According to r2SCAN+rVV10, monoclinic Ga2S3 (Cc) has a calculated density of 3.65 g/cc, a signed distance to the hull of all other phases (positive above) of -36 meV per atom and an E_coh per atom of 3.87 eV per atom. Experiment gives Ga2S3 (Cc) a density of 3.77 g/cm³ (monoclinic, wurtzite superstructure) and a cohesive energy of 3.92 eV per atom (heats of formation).
According to r²SCAN, rhombohedral LiTi₂(PO₄)₃ has a calculated density of 2.94 g/cc, a signed distance to the hull of all other phases (positive above) of -14 meV per atom and an E_coh per atom of 5.84 eV per atom.
At the r²SCAN level, MoNBr (C2/m, no. 12) shows a calculated density of 6.01 g/cc, a signed distance to the hull of all other phases (positive above) of 202 meV per atom and an E_coh per atom of 4.36 eV per atom.
According to r²SCAN, Ca₄GeN₄ (P4̄3n, no. 218) has a calculated density of 3.66 g/cc, a signed distance to the hull of all other phases (positive above) of 54 meV per atom and an E_coh per atom of 4.42 eV per atom.
According to r²SCAN, K4MgP2 (R-3m) has a calculated density of 1.57 g/cc, a signed distance to the hull of all other phases (positive above) of 78 meV per atom and an E_coh per atom of 2.17 eV per atom.
According to r²SCAN, Zr₂Cu₃Zn₂ (R3̄m, no. 166) has a calculated density of 7.64 g/cc, an E_coh per atom of 3.91 eV per atom and an electronic density of states at the Fermi level N(EF) of 0.613 per eV per atom.
According to r²SCAN, MgCdPb (P4mm) has a calculated density of 7.76 g/cc, a signed distance to the hull of all other phases (positive above) of 46 meV per atom, an E_coh per atom of 1.91 eV per atom and an electronic density of states at the Fermi level N(EF) of 0.42 per eV per atom.
At the r²SCAN level, TaRhSn (F4̄3m, no. 216) shows a calculated density of 11.47 g/cc, a signed distance to the hull of all other phases (positive above) of -111 meV per atom and an E_coh per atom of 6.08 eV per atom.
At the r2SCAN+rVV10 level, Sr₂MnOsO₆ (I4/m, no. 87) shows a calculated density of 7.16 g/cc, a signed distance to the hull of all other phases (positive above) of -14 meV per atom, an E_coh per atom of 5.70 eV per atom and an electronic density of states at the Fermi level N(EF) of 0.10 per eV per atom.
At the r²SCAN level, Li₂EuO₂ (P3̄m1, no. 164) shows a calculated density of 5.69 g/cc, a signed distance to the hull of all other phases (positive above) of 86 meV per atom, an E_coh per atom of 4.52 eV per atom and an electronic density of states at the Fermi level N(EF) of 0.16 per eV per atom.
According to r²SCAN, Mn2Fe2SiP (Pm) has a calculated density of 6.65 g/cc, a signed distance to the hull of all other phases (positive above) of -5 meV per atom, an E_coh per atom of 4.44 eV per atom and an electronic density of states at the Fermi level N(EF) of 0.30 per eV per atom.
At the r²SCAN level, NbCoB₂ (Pnma, no. 62) shows a calculated density of 7.51 g/cc, an E_coh per atom of 6.49 eV per atom and an electronic density of states at the Fermi level N(EF) of 0.37 per eV per atom.
According to PBE, Fe2NiPt (P4/mmm) has a calculated density of 11.93 g/cc, a signed distance to the hull of all other phases (positive above) of -17 meV per atom, an E_coh per atom of 5.20 eV per atom and an electronic density of states at the Fermi level N(EF) of 0.63 per eV per atom.
According to r2SCAN+rVV10, CsTcBr₃ (Pm3̄m, no. 221) has a calculated density of 4.78 g/cc, a signed distance to the hull of all other phases (positive above) of 242 meV per atom and an E_coh per atom of 3.36 eV per atom.
At the rev-vdW-DF2 level, Sb2SI (R-3m) shows a calculated density of 5.37 g/cc, a signed distance to the hull of all other phases (positive above) of 61 meV per atom and an electronic density of states at the Fermi level N(EF) of 0.02 per eV per atom.
At the r²SCAN level, BaCo2GeAs (I4mm) shows a calculated density of 6.71 g/cc, an E_coh per atom of 4.13 eV per atom and an electronic density of states at the Fermi level N(EF) of 0.501 per eV per atom.
At the PBE level, CsCu₂F₆ (I4₁/amd, no. 141) shows a calculated density of 4.42 g/cc, a signed distance to the hull of all other phases (positive above) of -40 meV per atom, an E_coh per atom of 3.48 eV per atom and an electronic density of states at the Fermi level N(EF) of 0.37 per eV per atom.
At the r2SCAN+rVV10 level, RbAuS₃ (C2/m, no. 12) shows a calculated density of 4.39 g/cc, a signed distance to the hull of all other phases (positive above) of 44 meV per atom and an E_coh per atom of 3.29 eV per atom.
According to r²SCAN, K2SnF6 (P21/c) has a calculated density of 2.89 g/cc, a signed distance to the hull of all other phases (positive above) of 21 meV per atom and an E_coh per atom of 4.11 eV per atom.
At the r²SCAN level, BiCd₂VO₆ (Cmc2₁, no. 36) shows a calculated density of 6.87 g/cc, a signed distance to the hull of all other phases (positive above) of -5 meV per atom and an E_coh per atom of 4.42 eV per atom.
At the r2SCAN+U level, La₂NiTiO₆ (R3̄, no. 148) shows a calculated density of 6.59 g/cc.
According to r2SCAN+rVV10, LuHBr₂ (P2₁/m, no. 11) has a calculated density of 6.35 g/cc and an E_coh per atom of 4.05 eV per atom.
At the r²SCAN level, ZrPd3 (R-3m) shows a calculated density of 10.65 g/cc, a signed distance to the hull of all other phases (positive above) of 7 meV per atom, an E_coh per atom of 5.34 eV per atom and an electronic density of states at the Fermi level N(EF) of 0.31 per eV per atom.
According to r2SCAN+rVV10, double perovskite La₂FeCrO₆ (R3̄, no. 148) has a calculated density of 6.79 g/cc, a signed distance to the hull of all other phases (positive above) of 11 meV per atom and an E_coh per atom of 6.47 eV per atom.
According to r²SCAN, T2-phase Ta₅GeB₂ has a calculated density of 14.64 g/cc, a signed distance to the hull of all other phases (positive above) of -52 meV per atom, an E_coh per atom of 7.66 eV per atom and an electronic density of states at the Fermi level N(EF) of 0.30 per eV per atom.
According to r2SCAN+rVV10, Pb2ThSi2O8 (R-3m) has a calculated density of 8.06 g/cc, a signed distance to the hull of all other phases (positive above) of 67 meV per atom and an E_coh per atom of 6.22 eV per atom.
At the r²SCAN level, PbTaSe₂ (P6̄m2, no. 187) shows a calculated density of 9.68 g/cc, an E_coh per atom of 4.65 eV per atom and an electronic density of states at the Fermi level N(EF) of 0.375 per eV per atom.
According to r²SCAN, Mg₂Zr₃S₆ (C2/m, no. 12) has a calculated density of 4.05 g/cc, an E_coh per atom of 5.16 eV per atom and an electronic density of states at the Fermi level N(EF) of 0.398 per eV per atom.
According to r²SCAN, KCuO (I4/mmm, no. 139) has a calculated density of 3.36 g/cc, a signed distance to the hull of all other phases (positive above) of -60 meV per atom and an E_coh per atom of 3.62 eV per atom. In the lab, KCuO (KAgO type, I-4m2) shows a density of 3.32 g/cm³ (X-ray density).
According to r²SCAN, Ba₂MgPuO₆ (Fm3̄m, no. 225) has a calculated density of 7.31 g/cc, a signed distance to the hull of all other phases (positive above) of -13 meV per atom and an E_coh per atom of 5.65 eV per atom.
According to PBE, GdS₂ (P2₁/c, no. 14) has a calculated density of 5.90 g/cc, a signed distance to the hull of all other phases (positive above) of -1 meV per atom and an E_coh per atom of 5.02 eV per atom. When GdS2 (phase not stated) is measured, the density is 5.98 g/cm³ (x-ray).
According to r²SCAN, benitoite-type BaTiSi₃O₉ has a calculated density of 3.66 g/cc, a signed distance to the hull of all other phases (positive above) of -21 meV per atom and an E_coh per atom of 6.51 eV per atom. Experiment gives it a density of 3.7 g/cm³ (benitoite, specific gravity of natural mineral).